Calculated properties

Formula	Space group	Method	Result
Br₂PdTe	P1̄, No. 2	r2SCAN+rVV10	convex hull distance ΔE_hull 0.0 meV/atom; cohesive energy Ec 2.90 eV per atom; calculated density 6.10 g/cm³; heat of formation with spin-orbit effects included -0.420 eV per atom
C13H16AuCl3N2	P-1	r2SCAN+rVV10	convex hull distance ΔE_hull 220 meV/atom; cohesive energy Ec 4.55 eV per atom; calculated density 2.27 g/cm³; heat of formation with spin-orbit effects included -0.122 eV per atom
F₄PbSr	P4/mmm, No. 123	r2SCAN meta-GGA	convex hull distance ΔE_hull 0.0 meV/atom; cohesive energy Ec 4.75 eV per atom; calculated density 6.13 g/cm³; heat of formation with spin-orbit effects included -3.336 eV per atom
C₈H₁₂Br₂N₅ORe	P1̄, No. 2	r2SCAN+rVV10	convex hull distance ΔE_hull 292 meV/atom; cohesive energy Ec 4.52 eV per atom; calculated density 2.56 g/cm³; heat of formation with spin-orbit effects included -0.119 eV per atom
CaGeP₂	I4̄2d, No. 122	r2SCAN meta-GGA	convex hull distance ΔE_hull 88 meV/atom; cohesive energy Ec 3.82 eV per atom; calculated density 3.14 g/cm³
F₆Ge₂Mn	C2/c, No. 15	r2SCAN+U+rVV10	convex hull distance ΔE_hull 113 meV/atom; calculated density 3.71 g/cm³
Br₄CaInNa	Imma, No. 74	r2SCAN+rVV10	convex hull distance ΔE_hull 58 meV/atom; cohesive energy Ec 3.36 eV per atom; calculated density 3.54 g/cm³
F₆Ni₂Ra	P3̄1m, No. 162	r2SCAN+U	convex hull distance ΔE_hull 35 meV/atom; calculated density 5.34 g/cm³; heat of formation with spin-orbit effects included -2.900 eV per atom
Cl₆CrNiRb	P312, No. 149	r2SCAN+U+rVV10	convex hull distance ΔE_hull 36 meV/atom; calculated density 2.82 g/cm³
Br₆CeLiTl₂	P2₁/c, No. 14	r2SCAN+U	convex hull distance ΔE_hull 32 meV/atom; calculated density 5.23 g/cm³
CsH₆IrRb₂	Fm3̄m, No. 225	r2SCAN meta-GGA	convex hull distance ΔE_hull 16 meV/atom; cohesive energy Ec 2.76 eV per atom; calculated density 4.78 g/cm³; heat of formation with spin-orbit effects included -0.427 eV per atom
Ba2GdAlTe5	P-1	r2SCAN+rVV10	convex hull distance ΔE_hull 0.0 meV/atom; cohesive energy Ec 4.37 eV per atom; calculated density 5.68 g/cm³; heat of formation with spin-orbit effects included -1.586 eV per atom